Formula	Symmetry	Theory	Result
RbCuPaSe3	Cmcm	r2SCAN+rVV10	quadrupole coupling size (Cu) 1.67 MHz; highest NQR line (Cu) 0.841 MHz
RbCu4S3	P4/mmm, No. 123	r2SCAN meta-GGA	quadrupole coupling size (Cu) 22.3 MHz; highest NQR line (Cu) 11.2 MHz
SrMg2Pd	Cmcm	r2SCAN meta-GGA	quadrupole coupling size (Mg) 5.31 MHz; highest NQR line (Mg) 1.49 MHz
Rb2SrV4O12	P4/nbm, No. 125	r2SCAN meta-GGA	quadrupole coupling size (Sr) 1.65 MHz; highest NQR line (Sr) 0.274 MHz; field gradient Vzz (V) -4.42 ×10²¹ V/m²; field gradient's asymmetry (V) 0.41; quadrupole coupling size (V) 5.56 MHz; highest NQR line (V) 1.17 MHz
C14H21NO	P21, No. 4	r2SCAN+rVV10	quadrupole coupling size (N) 5.59 MHz; highest NQR line (N) 4.20 MHz
C30H32Cl2Cu2N6O2S2	C2/m, No. 12	r2SCAN+rVV10	quadrupole coupling size (O) 9.97 MHz; highest NQR line (O) 2.93 MHz; field gradient Vzz (S) -19.4 ×10²¹ V/m²; field gradient's asymmetry (S) 0.20; quadrupole coupling size (S) 32.6 MHz; highest NQR line (S) 16.4 MHz
LaPd2Zn	Pnma, No. 62	r2SCAN meta-GGA	quadrupole coupling size (Pd) 135 MHz; highest NQR line (Pd) 37.5 MHz; field gradient Vzz (Zn) 6.35 ×10²¹ V/m²; field gradient's asymmetry (Zn) 0.24; quadrupole coupling size (Zn) 18.7 MHz; highest NQR line (Zn) 5.56 MHz
Hf2WCr3	R-3m, No. 166	r2SCAN meta-GGA	quadrupole coupling size (Cr) 8.15 MHz; highest NQR line (Cr) 4.08 MHz
Mg2Ir2Ge	P4/mbm, No. 127	r2SCAN meta-GGA	quadrupole coupling size (Ge) 87.6 MHz; highest NQR line (Ge) 14.6 MHz
ZnAl2VO6	C2/c, No. 15	r2SCAN+U	quadrupole coupling size (Al) 4.85 MHz; highest NQR line (Al) 1.31 MHz; field gradient Vzz (V) -3.34 ×10²¹ V/m²; field gradient's asymmetry (V) 0.34; quadrupole coupling size (V) 4.20 MHz; highest NQR line (V) 0.890 MHz
BaZn3Al2	Cmcm, No. 63	r2SCAN meta-GGA	quadrupole coupling size (Al) 1.85 MHz; highest NQR line (Al) 0.497 MHz
RbZn2InCl6	C2/c, No. 15	r2SCAN+rVV10	quadrupole coupling size (Zn) 12.4 MHz; highest NQR line (Zn) 3.60 MHz; field gradient Vzz (In) -6.12 ×10²¹ V/m²; field gradient's asymmetry (In) 0.48; quadrupole coupling size (In) 114 MHz; highest NQR line (In) 18.7 MHz
RbV2AsO8	P-3	r2SCAN meta-GGA	quadrupole coupling size (V) 2.18 MHz; highest NQR line (V) 0.468 MHz; field gradient Vzz (As) 0.059 ×10²¹ V/m²; field gradient's asymmetry (As) 0.00; quadrupole coupling size (As) 0.444 MHz; highest NQR line (As) 0.222 MHz
Na3CrV2Se6	C2/m	r2SCAN meta-GGA	quadrupole coupling size (V) 6.96 MHz; highest NQR line (V) 1.36 MHz
RbZnScTe3	Cmcm, No. 63	r2SCAN+rVV10	quadrupole coupling size (Zn) 5.95 MHz; highest NQR line (Zn) 1.62 MHz; field gradient Vzz (Sc) 1.96 ×10²¹ V/m²; field gradient's asymmetry (Sc) 0.26; quadrupole coupling size (Sc) 10.4 MHz; highest NQR line (Sc) 2.22 MHz
SrPdAgSi2	I-4m2, No. 119	r2SCAN meta-GGA	quadrupole coupling size (Pd) 31.5 MHz; highest NQR line (Pd) 9.46 MHz; field gradient Vzz (Ag) 2.50 ×10²¹ V/m²; field gradient's asymmetry (Ag) 0.00; field gradient Vzz (Si) 0.96 ×10²¹ V/m²; field gradient's asymmetry (Si) 0.13
Hf2InB	P63/mmc, No. 194	r2SCAN meta-GGA	quadrupole coupling size (In) 528 MHz; highest NQR line (In) 87.9 MHz; field gradient Vzz (B) 0.20 ×10²¹ V/m²; field gradient's asymmetry (B) 0.00; quadrupole coupling size (B) 0.200 MHz; highest NQR line (B) 0.100 MHz
ordered Rb0.5Li0.5LaTe2	Cmcm, No. 63	r2SCAN+rVV10	quadrupole coupling size (Li) 0.049 MHz; highest NQR line (Li) 0.025 MHz; field gradient Vzz (La) -1.96 ×10²¹ V/m²; field gradient's asymmetry (La) 0.94; quadrupole coupling size (La) 9.76 MHz; highest NQR line (La) 1.89 MHz
LaPd2Al2	I4/mmm, No. 139	r2SCAN meta-GGA	quadrupole coupling size (Pd) 38.0 MHz; highest NQR line (Pd) 11.4 MHz; field gradient Vzz (Al) -0.87 ×10²¹ V/m²; field gradient's asymmetry (Al) 0.00; quadrupole coupling size (Al) 3.07 MHz; highest NQR line (Al) 0.921 MHz
BaBi(BF4)F6	Pnma, No. 62	r2SCAN meta-GGA	quadrupole coupling size (Bi) 25.0 MHz; highest NQR line (Bi) 3.94 MHz; field gradient Vzz (B) 0.072 ×10²¹ V/m²; field gradient's asymmetry (B) 0.02; quadrupole coupling size (B) 0.071 MHz; highest NQR line (B) 0.035 MHz
Pt2PdAl	Fmmm, No. 69	r2SCAN meta-GGA	quadrupole coupling size (Al) 4.63 MHz; highest NQR line (Al) 1.35 MHz
Ti2ZnO	Cmcm	r2SCAN meta-GGA	quadrupole coupling size (O) 0.931 MHz; highest NQR line (O) 0.265 MHz
Sc4Ir3Zn	I4/mmm, No. 139	r2SCAN meta-GGA	quadrupole coupling size (Zn) 5.59 MHz; highest NQR line (Zn) 1.68 MHz
PdPt2Ga2	R-3m, No. 166	r2SCAN meta-GGA	quadrupole coupling size (Ga) 28.8 MHz; highest NQR line (Ga) 14.4 MHz
MgIr4B4	P42/nmc, No. 137	r2SCAN meta-GGA	quadrupole coupling size (B) 0.621 MHz; highest NQR line (B) 0.327 MHz
Mg2Ni(SeO3)2Cl2	C2/m	r2SCAN+U	quadrupole coupling size (Ni) 48.3 MHz; highest NQR line (Ni) 24.4 MHz; field gradient Vzz (Se) -35.7 ×10²¹ V/m²; field gradient's asymmetry (Se) 0.11; field gradient Vzz (Cl) 5.51 ×10²¹ V/m²; field gradient's asymmetry (Cl) 0.89
RbGa(HPO3)2	P63mc	r2SCAN meta-GGA	quadrupole coupling size (Ga) 6.04 MHz; highest NQR line (Ga) 3.02 MHz
Sm3NiGaS7	P63, No. 173	r2SCAN meta-GGA	quadrupole coupling size (Ga) 0.858 MHz; highest NQR line (Ga) 0.429 MHz
Ag3IBr2	Imm2, No. 44	r2SCAN+rVV10	quadrupole coupling size (Br) 28.6 MHz; highest NQR line (Br) 14.8 MHz
CaCuGaGe2	I-4m2, No. 119	r2SCAN meta-GGA	quadrupole coupling size (Cu) 11.2 MHz; highest NQR line (Cu) 5.59 MHz; field gradient Vzz (Ga) -4.47 ×10²¹ V/m²; field gradient's asymmetry (Ga) 0.00; quadrupole coupling size (Ga) 18.5 MHz; highest NQR line (Ga) 9.23 MHz
Cs2HgZrSe4	Fddd	r2SCAN+rVV10	quadrupole coupling size (Zr) 8.84 MHz; highest NQR line (Zr) 2.57 MHz; field gradient Vzz (Se) 22.4 ×10²¹ V/m²; field gradient's asymmetry (Se) 0.06
Pt5GaBi	P4/mmm, No. 123	r2SCAN meta-GGA	quadrupole coupling size (Bi) 100 MHz; highest NQR line (Bi) 16.7 MHz